DFT results

r2SCAN predicts that tetragonal ZrFe4B4 in P4_2/nmc has an interband contribution to ε2 at 0.5 eV of 57, an interband contribution to ε2 at 0.75 eV of 42, an interband contribution to ε2 at 1 eV of 42, an interband contribution to ε2 at 1.25 eV of 33, an interband contribution to ε2 at 1.5 eV of 32 and an interband contribution to ε2 at 2 eV of 25.

r2SCAN predicts that monoclinic IrGe13Si17P in Pm has a Fermi-level density of states g(EF) in the presence of SOC of 0.08 per eV per atom.

r²SCAN+U gives monoclinic Mg2CrSbO6 in P2_1/m a cell volume per atom of 10.2 Å3/atom.

MPB, on r²SCAN with the gap of HSE06 predicts that tetragonal BeGeP2 in I-42d has a minimum center-to-center spacing of two waveguides at a wavelength of 1550 nm of 1176 nm.

r²SCAN+U shifted to the HSE06 gap gives triclinic Zn2FeNpO6 in P-1 a calculated excess of the optical onset over the energy gap of 1.39 eV, a lowest photon energy with direct absorption coefficient α_dir ≥ 10 μm⁻¹ of 3.35 eV, a linear absorption coefficient (direct transitions, 589 nm) of 0.00 per μm and an ideal PCE at 0.5 μm absorber thickness (direct transitions only) of 1.2 %.

r²SCAN + spin-orbit coupling predicts that monoclinic Fe2SnI8 in C2/m has an orbital magnetic moment of iron with spins along the b axis of 0.119 μB.

r2SCAN predicts that a monoclinic Cs2NaGaOS2(100) slab in P2_1/c has a surface formation energy of 0.28 J/m^2.

r²SCAN with HSE06 band edges predicts that substitutional aluminum on the magnesium site (Al(Mg)) in tetragonal MgGeP2 (magnesium germanium diphosphide) in I-42d (remark: further charges may be stable) has an unpaired electron number in the q = +1 state of 0.00 and an unpaired electron number in the q = 0 state of 1.

PBEsol gives a monoclinic BaSiSe3(001) slab in C2/m (5.3 Å thick film) a valence band maximum below the vacuum level of 5.19 eV.

PBEsol predicts that Tl2ZrCl4IBr in Cm has a vt (polycrystal) of 0.849 km s⁻¹ and a θD from elastic constants of 90.90 K.

r2SCAN predicts that RbZn4P3 in P4/mmm (at 300 K) has a κ-weighted median phonon group velocity for transport along the most conductive direction of 1.6 km s⁻¹ and a median phonon lifetime (heat-carrying modes, κ_max direction) of 6.0 ps.

r2SCAN gives tetragonal LiBeAs in P4/nmm a square root of the per-axis mean-square displacement (MSD) of Li at 298 K of 0.145 Å, a square root of the per-axis mean-square displacement (MSD) of Be at 298 K of 0.101 Å and a square root of the per-axis mean-square displacement (MSD) of As at 298 K of 0.084 Å.

r2SCAN predicts that orthorhombic Ta3Nb2B6 in Cmmm has a ħω_p (intraband, unscreened) of 5.21 eV, a minimum unscreened plasma energy over polarizations of 5.03 eV, a lowest plasmon excitation energy of 23.51 eV, a −ε′/ε″ (633 nm) of 0.07, a total solar absorptance of an opaque surface of 40 % and a luminous transmittance of a 10 nm thick film of 25 %.

r2SCAN gives cubic TiV3 in Fm-3m a bulk modulus of 100 GPa.

r2SCAN predicts that orthorhombic Cs2LiLa(BO3)2 in Pbcm has a root-mean-square displacement of oxygen atoms along a at 298 K of 0.104 Å, a square root of the b-axis mean-square displacement of O at 298 K of 0.128 Å and an rms displacement of O along c at 298 K of 0.131 Å.

r²SCAN+rVV10 gives rhombohedral Cs3K3HgCl8 in R-3m a mean Bader effective charge QB of Cs of 0.86 e, a mean Bader effective charge QB of K of 0.86 e, a mean Bader effective charge QB of Hg of 0.96 e and a mean Bader effective charge QB of Cl of -0.76 e.

PBE0 gives trigonal CsPbLaF6 in P3 a magnetic moment of 0.00 μB/atom.

r2SCAN predicts that monoclinic In3Ga3SSe5 in Cm (biaxially strained by +0.5% in the (001) plane) has a calculated bandgap energy of 1.15 eV.

HSE06 predicts that orthorhombic Ag3Cu in Pmm2 has a vt (polycrystal) of 1.696 km s⁻¹ and a θD from elastic constants of 223.5 K.

r2SCAN gives orthorhombic La3RuPt in Pnma a resistivity–mean free path product along the worst axis of 34.0 ×10⁻¹⁶ Ω m².

r²SCAN+rVV10 predicts that monoclinic Rb2NpPuSe4 in P2/m has a hull distance of 0.0 meV atom⁻¹, a cohesion energy of 4.45 eV per atom, a ρ of 6.30 g/cc and a formation energy per atom including spin-orbit coupling of -1.753 eV per atom.

r2SCAN predicts that tetragonal Ca2MnIr4Ga3 in P-4m2 has a magnetic moment of 0.00 μB/atom.

r²SCAN+U gives triclinic AgNi(SO4)F in P-1 a magnetic moment of 0.00 μB/atom.

In experiments on Sb (R-3m), the linear thermal expansion coefficient is 8.1 10⁻⁶/K (in the basal plane, 273.15 to 673.15 K, mean from 0 °C) and the linear thermal expansion coefficient is 16.2 10⁻⁶/K (rhombohedral, along c, 293 K). r²SCAN+rVV10 gives rhombohedral Sb in R-3m a linear thermal expansion coefficient αa at 300 K of 8.0 ppm/K, a thermal expansion coefficient along the b axis at 300 K of 8.0 ppm/K and an axial thermal expansivity αc at 300 K of 19.8 ppm/K.

r2SCAN gives monoclinic Ag2SO3 (silver(I) sulfite) in P2_1/c an electron effective mass for density of states calculations of 4.7 mₑ, a 300 K effective density of conduction-band states NC of 2.6e+20 cm^-3, an energy difference between the first and second conduction bands of 0.13 eV, a hole effective mass of 1.9 mₑ, a m*_DOS,h of 3.0 mₑ and a hole effective density of states (Nv) at 300 K of 1.3e+20 cm^-3.

r2SCAN gives tetragonal FeAu in P4/mmm a r2SCAN saturation magnetization μ_0M_s of 1.21 T.

PBEsol predicts that orthorhombic Sc2PSe in Pmmn has a lowest zone-center optical phonon frequency (negative if imaginary) of 95.26 cm^-1.

r2SCAN gives BiMgVO5 in P21/c (at 600 K) a median mean free path of heat-carrying phonons of 20 nm, a median phonon group velocity (heat-carrying modes) of 2.5 km s⁻¹ and a median heat-carrier lifetime of 7.5 ps.

r2SCAN predicts that triclinic Ba9Nb2O(CN2)N8 in P-1 has a hull distance of 0.0 meV atom⁻¹, a cohesion energy of 5.13 eV per atom and a ρ of 5.58 g/cc.

r2SCAN predicts that tetragonal Mo2Pd3 in I4/mmm has a mean Bader effective charge QB of Mo of 0.67 e and a mean Bader effective charge QB of Pd of -0.45 e.

r²SCAN+U gives SrMn(AsO4)2 in C2/m a Vzz at the Sr nucleus of -8.86 ×10²¹ V/m², a ηQ(Sr) of 0.31, an absolute value of eQV_zz/h at the strontium nucleus of 65.4 MHz, a highest-frequency Sr NQR line of 10.8 MHz, a Vzz at the Mn nucleus of -3.26 ×10²¹ V/m² and a ηQ(Mn) of 0.24.

r²SCAN+rVV10 gives rhombohedral RbBiPo2 in R-3m a cell volume per atom of 40.9 Å3/atom.